Simulation summary

Calculations on AgHg2GaTe4 (space group I-42m) with r2SCAN yield a unit-cell edge length a of 6.461 Å, a lattice parameter c of 12.67 Å, a D_calc of 6.840 g/cc, an average nearest-neighbour interatomic distance of 2.715 Å, a minimum first-shell distance around Ag of 2.796 Å and a longest Ag–X distance (X = first-shell neighbor) of 2.796 Å. Calculations on Sr2Pd3Bi4 (space group I4/mmm) with r2SCAN+rVV10 yield an unscreened Drude ħω_p of 3.65 eV, a minimum Drude plasma frequency over polarization directions of 1.07 eV, a lowest bulk plasmon energy of 11.68 eV, a negative of the ratio of the real to the imaginary part of the permittivity at 633 nm of 0.65, a solar absorptance α_s (opaque) of 41 % and a T_vis of a 10 nm film of 50 %. With r2SCAN+U shifted to the HSE06 gap, we obtain for olivine-type lithium cobalt phosphate a direct absorption onset at α = 1 μm⁻¹ of 5.16 eV, a computed optical absorption onset relative to E_g of 0.60 eV, a direct absorption onset at α = 10 μm⁻¹ of 6.49 eV, an optical absorption coefficient for vertical transitions at a wavelength of 589 nm of 0.00 per μm and a theoretical maximum power conversion efficiency of a 0.5 μm thick solar cell from direct absorption of 0.0 %. Calculations on AmAu4 (space group I4/mmm) with r2SCAN yield a density of states at the Fermi energy including spin-orbit interaction of 0.86 per eV per atom. Calculations on CaZrV2O8 (space group I-4m2) with HSE06 yield a computed E_gap of 3.98 eV. Calculations on FeRh2Se4 (space group C2/m) with r2SCAN yield a zz component of the Fe electric-field-gradient tensor in its principal axis system of 13.6 ×10²¹ V/m², an EFG asymmetry parameter η at the Fe site of 0.12, a zz component of the Rh electric-field-gradient tensor in its principal axis system of 2.97 ×10²¹ V/m² and an EFG asymmetry parameter η at the Rh site of 0.13. Calculations on Hf2Se3S3 (space group Pm) with r2SCAN+rVV10 and r2SCAN yield a frequency ω of the strongest infrared-active mode of 199 cm-1, an integrated intensity of the strongest infrared absorption band of 289 km/mol, a total infrared absorption intensity of 1149 km/mol and a maximum polar LO phonon wavenumber of 524 cm-1. Calculations on Ba3Bi2O (space group Pbam) with r2SCAN+rVV10 yield a zz component of the O electric-field-gradient tensor in its principal axis system of 1.07 ×10²¹ V/m², an EFG asymmetry parameter η at the O site of 0.49, a modulus of the oxygen nuclear quadrupole coupling e²Qq/h of 0.662 MHz and a highest NQR transition frequency for O of 0.190 MHz. With HSE06, we obtain for V2CrMo (space group P4/mmm) a minimum optical phonon frequency ω_min at the Γ point (imaginary modes negative) of 231.3 cm-1. With r2SCAN, we obtain for BaAg3Cd2 (space group P6/mmm) a shortest Ag–Cd bond length of 2.89 Å and a shortest Ba–Cd bond length of 3.48 Å. With GW (G₀W₀@r2SCAN), we obtain for Ca6Ge2NF (space group Fm-3m) a computed E_gap of 1.00 eV. Calculations on VB2O4 (space group C2/c) with r2SCAN+U yield an average volume per atom of 8.0 Å^3/atom. Calculations on AgAuF3 (space group Pmmn) with r2SCAN yield an E_above_hull of 122 meV per atom, a cohesion energy of 2.85 eV/atom, a D_calc of 8.06 g/cc and a formation energy per atom including spin-orbit coupling of -1.071 eV/atom. Calculations on MnAl6Si2 (space group P-62m) with r2SCAN+rVV10 yield a heat of formation of 0.02 eV/atom. With r2SCAN with HSE06 band edges, we obtain for the point defect Bi_Ti in anatase titanium dioxide (space group I4_1/amd) (Δμ at the growth limit of lowest defect ΔH_f) an E_form (E_F at midgap) of 1.74 eV. With PET-OMat-S (machine-learned potential), we obtain for In3Al2PSb4 (space group R3m) a minimum optical phonon frequency ω_min at the Γ point (imaginary modes negative) of 25.82 cm-1.